Simulation summary

compound	space group	system	theory	remark	result
Ag2CdGeS4	Pna21	(310) surface	r²SCAN	perhaps lowered by a distortion	surface energy 0.33 J/m2
monoclinic I3PZn3	Pm, No. 6	uniaxial strain ∥ [100]: -3.6%	LDA	-	volume 27.5 Å³/atom
MnCuAuZn	F-43m	-	r²SCAN	-	shear modulus 22.0 GPa; Young's modulus 62.4 GPa; Poisson ratio 0.42; density 10.9 g/cm³; hydrostatic bulk modulus 126 GPa; universal anisotropy index 67
LaMg5Ag2	Immm	-	r²SCAN	-	plasma frequency 5.06 eV; rms Fermi velocity 6.37 ×10⁵ m/s; resistivity times mean free path 13.1 ×10⁻¹⁶ Ω m²; lowest plasma frequency 4.35 eV; highest plasma frequency 5.55 eV; resistivity times mean free path along best axis 10.8 ×10⁻¹⁶ Ω m²